DFT results

When TiNbN$_{2}$ (titanium niobium nitride) (Pmm2) is calculated with rSCAN, the volume of the conventional unit cell (Z = 1) is 41.08 Å³. We ran WC on NaAg$_{2}$InCl$_{6}$ (sodium silver indium chloride) (R3) and found that its cell volume (hexagonal axes, Z = 3) is 725.3 Å³. We ran AM05 on YInSc$_{2}$Te$_{2}$ (yttrium indium scandium telluride) (P4mm) and found that its conventional cell volume is 153.1 Å³, its number of formula units Z is 1 and its volume per atom is 25.52 Å³. We ran HSE06 hybrid DFT on intermetallic In$_{4}$Co (I4/mmm) and found that its unit cell volume is 217.1 Å³ and its number of atoms in the cell is 10. When cubic PbZrO3 (Pm-3m) is calculated with CHGNet 0.3.0 (machine-learned potential), the unit cell volume (Z = 1) is 74.67 Å³. When MgSc2Se2S2 (C2) is calculated with r2SCAN meta-GGA, the cell volume is 389.4 Å³ and the number of atoms in the cell is 14. We ran PET-OMat-S (machine-learned potential) on GeSiCSn (Pmm2) and found that its volume of the conventional unit cell (4 atoms) is 75.25 Å³. When GaAlNAs (P3m1) is calculated with DFT (PBEsol), the unit cell volume is 132.5 Å³ and the number of formula units Z is 2. When InAl2SbAs2 (I-4m2) is calculated with PET-OMAD-S (machine-learned potential), the volume of the unit cell (Z = 2) is 319.6 Å³. When intermetallic CuPt$_{4}$Al$_{5}$ (P4/m) is calculated with TM, the unit cell volume (Z = 1) is 139.6 Å³. We ran EAM (force field) on Fe3PdPtNi7 (Pmmm) and found that its unit cell volume is 139.9 Å³, its number of atoms in the cell is 12 and its volume per atom is 11.66 Å³. When Cu2GaBTe2Se2 (C2) is calculated with DFT (PBEsol), the unit cell volume is 341.7 Å³, the number of formula units Z is 2 and the volume per atom is 21.36 Å³.